Computed values

BaMg4Ag2Zn [R-3m] / r2SCAN meta-GGA / E_hull: 91 meV per atom / cohesive energy (E_coh): 2.12 eV/atom / DOS(E_F): 0.32 per eV per atom / Sommerfeld parameter γ from the bare DOS at E_F: 6.00 mJ/(mol K²) / volumetric mass density: 4.37 g/cm³
Ir₆Ga₅Al intermetallic [Immm] / r2SCAN meta-GGA / E_hull: 15 meV per atom / cohesive energy (E_coh): 5.57 eV/atom / DOS(E_F): 0.27 per eV per atom / Sommerfeld parameter γ from the bare DOS at E_F: 7.6 mJ/(mol K²) / volumetric mass density: 15.35 g/cm³ / formation enthalpy with spin-orbit coupling: -0.497 eV/atom
Mn3Ni12Si [P4/mmm] / r2SCAN meta-GGA / E_hull: 4 meV per atom / cohesive energy (E_coh): 4.64 eV/atom / DOS(E_F): 0.52 per eV per atom / Sommerfeld parameter γ from the bare DOS at E_F: 19.8 mJ/(mol K²) / volumetric mass density: 8.47 g/cm³
Co3Pd [P-6m2] / r2SCAN meta-GGA / E_hull: 91 meV per atom / cohesive energy (E_coh): 4.49 eV/atom / DOS(E_F): 0.81 per eV per atom / Sommerfeld parameter γ from the bare DOS at E_F: 7.64 mJ/(mol K²) / volumetric mass density: 9.83 g/cm³
CaSc₃Ga₄ intermetallic [P4/mmm] / r2SCAN meta-GGA / E_hull: 84 meV per atom / cohesive energy (E_coh): 3.75 eV/atom / DOS(E_F): 0.43 per eV per atom / Sommerfeld parameter γ from the bare DOS at E_F: 8.08 mJ/(mol K²) / volumetric mass density: 4.76 g/cm³
Ba₃Zn₉In₂ intermetallic [Immm] / r2SCAN meta-GGA / E_hull: 145 meV per atom / cohesive energy (E_coh): 1.93 eV/atom / DOS(E_F): 0.46 per eV per atom / Sommerfeld parameter γ from the bare DOS at E_F: 15.1 mJ/(mol K²) / volumetric mass density: 6.25 g/cm³
Ag₃TeSe [R32] / r2SCAN meta-GGA / E_hull: 40 meV per atom / cohesive energy (E_coh): 2.75 eV/atom / DOS(E_F): 0.18 per eV per atom / Sommerfeld parameter γ from the bare DOS at E_F: 2.15 mJ/(mol K²) / volumetric mass density: 7.46 g/cm³ / formation enthalpy with spin-orbit coupling: -0.069 eV/atom
La2IrSn [P21/m] / r2SCAN meta-GGA / E_hull: 49 meV per atom / cohesive energy (E_coh): 5.39 eV/atom / DOS(E_F): 0.74 per eV per atom / Sommerfeld parameter γ from the bare DOS at E_F: 6.96 mJ/(mol K²) / volumetric mass density: 8.46 g/cm³ / formation enthalpy with spin-orbit coupling: -0.819 eV/atom
Ba₂AuIn intermetallic [P2₁/m] / r2SCAN meta-GGA / E_hull: 61 meV per atom / cohesive energy (E_coh): 3.10 eV/atom / DOS(E_F): 0.34 per eV per atom / Sommerfeld parameter γ from the bare DOS at E_F: 3.20 mJ/(mol K²) / volumetric mass density: 6.48 g/cm³ / formation enthalpy with spin-orbit coupling: -0.626 eV/atom
Zr4RhPd [P4/mcc] / r2SCAN meta-GGA / E_hull: 10 meV per atom / cohesive energy (E_coh): 5.92 eV/atom / DOS(E_F): 1.20 per eV per atom / Sommerfeld parameter γ from the bare DOS at E_F: 16.98 mJ/(mol K²) / volumetric mass density: 7.95 g/cm³
rhodium iridium telluride (Rh₂IrTe₆) [C2/m] / r2SCAN meta-GGA / E_hull: 0.0 meV per atom / cohesive energy (E_coh): 3.94 eV/atom / DOS(E_F): 0.17 per eV per atom / Sommerfeld parameter γ from the bare DOS at E_F: 3.51 mJ/(mol K²) / volumetric mass density: 8.90 g/cm³ / formation enthalpy with spin-orbit coupling: -0.415 eV/atom
calcium lanthanum gallium oxide (CaLa₂GaO) [P4/mmm] / r2SCAN meta-GGA / E_hull: 74 meV per atom / cohesive energy (E_coh): 4.64 eV/atom / DOS(E_F): 0.47 per eV per atom / Sommerfeld parameter γ from the bare DOS at E_F: 5.55 mJ/(mol K²) / volumetric mass density: 5.57 g/cm³